Task: estimate the DFT (r2SCAN) result for monoclinic Ag2MoO5 (#15).
Answer: unit cell volume (64 atoms) 981.1 Å³

Task: estimate the r²SCAN+rVV10 result for orthorhombic K2ZnSn (#63).
Answer: unit cell volume (16 atoms) 553.1 Å³ and volume per atom 34.57 Å³

Task: estimate the r²SCAN+rVV10 result for Ir2I5Br (Cm).
Answer: unit cell volume 509.6 Å³ and number of formula units Z 2

Task: estimate the DFT (r2SCAN) result for orthorhombic Ba2MgBi2 (#36).
Answer: unit cell volume (Z = 4) 812.2 Å³

Q: What does PET-MAD-S 1.6 (machine-learned potential) give for monoclinic AuCu3Sn4 (#12)?
A: The unit cell volume is 316.1 Å³ and the number of atoms in the cell is 16.

Task: estimate the DFT-PBEsol result for cubic Li2AuSn (#216).
Answer: unit cell volume (16 atoms) 266.7 Å³

Task: estimate the HSE06+D3(BJ) result for La2O2BrI (P4mm).
Answer: unit cell volume 134.5 Å³ and number of formula units Z 1

Q: What does SCAN+rVV10 give for tetragonal lead tetrachloride (PbCl4) (#121)?
A: The unit cell volume (Z = 2) is 294.7 Å³.

Q: What does DFT-PBEsol give for monoclinic LuGaAl2O6 (#8)?
A: The unit cell volume (20 atoms) is 216.7 Å³.

Task: estimate the DFT-PBEsol result for MgH12TeO9 (R3).
Answer: unit cell volume (hexagonal axes, 69 atoms) 589.4 Å³

Task: estimate the SevenNet-l3i5+D3(BJ) (machine-learned potential) result for monoclinic germanium dioxide (GeO2) (#15).
Answer: unit cell volume 364.3 Å³, number of atoms in the cell 24 and volume per atom 15.18 Å³

Q: What does DFT (r2SCAN) give for tetragonal Ag5Al2 (#139)?
A: The unit cell volume is 231.3 Å³, the number of atoms in the cell is 14 and the volume per atom is 16.52 Å³.